According to r2SCAN+rVV10, CaLa₃S₄ [Pm-3m] has a colour CIELAB (L*) of 50, a colour CIELAB (a*) of 21, a colour CIELAB (b*) of 15 and a colour CIELAB (C*) of 25.
At the DFT-r2SCAN level, Ba2CuZnSn2 [P-6m2] shows a calculated band gap of 0.0 eV.
At the r2SCAN+rVV10 with HSE06 band edges level, Ba on Rb's site in Rb3Tl2I5 [C2/m] (site 4i at 0.2 0 0.8, in the growth that favours it most) (remark: further charges may be stable) shows a formation energy with Fermi level at valence band top (charge +1) of -1.71 eV and a formation energy with Fermi level at valence band top (charge 0) of 1.43 eV.
According to DFT-r2SCAN, Zr₄AuGa [P4/mcc] (remark: metallic, and in good metals electrons carry most of the heat) has a bulk over shear modulus of 3.42, a longitudinal sound speed of 4.43 km/s, a transverse sound speed of 2.03 km/s, a mean sound speed of 2.29 km/s, a Debye temperature of 248 K and a minimum lattice thermal conductivity of 0.63 W/(m K).
According to HSE06 + spin-orbit coupling, electrons in the conduction band of Al₂Si₂O₇ [C2/c] has a Seebeck coefficient at 300 K (doping 1e+18 per cm³) of -386 μV/K, a Seebeck coefficient at 300 K (doping 1e+19 per cm³) of -197 μV/K and a Seebeck coefficient at 300 K (doping 1e+20 per cm³) of -60 μV/K.
According to DFT-r2SCAN, the (100) surface of U₂Fe₂Sn [P4/mbm] (7.2 Å thick) (remark: doubtful) has a work function of 3.2 eV.
At the DFT-r2SCAN level, Sc₃Pt [Pnma] shows a volume of 22 Å³ per atom.
At the r2SCAN+rVV10 level, GdBi₁₆ScAs₆Te₁₈ [P1] (remark: the magnetic order is undecided) shows a magnetic moment of 0.2 μB per atom.
At the DFT-r2SCAN level, Co5Zn [C2/m] shows a magnetisation of 1.55 T and a spin polarisation at Fermi level of -55 %.
According to DFT-HSE06, CaWO₄ [I4₁/a] (+2% strain along [001], no Poisson relaxation) has a calculated smallest direct gap of 5.842 eV, an energy relative to the unstrained cell of 1.916 meV/atom and a uniaxial stress, positive in tension of 2.264 GPa.
At the HSE06 + spin-orbit coupling level, electrons in the conduction band of Y₂(CN₂)₃ [R-3c] shows a Seebeck coefficient at 600 K (doping 1e+18 per cm³) of -758 μV/K, a Seebeck coefficient at 600 K (doping 1e+19 per cm³) of -559 μV/K, a Seebeck coefficient at 600 K (doping 1e+20 per cm³) of -362 μV/K and a Seebeck coefficient at 600 K (doping 1e+21 per cm³) of -169 μV/K.
According to DFT-r2SCAN, Y2RuO6 [P21/c] has a magnetic moment of 0.0 μB per atom.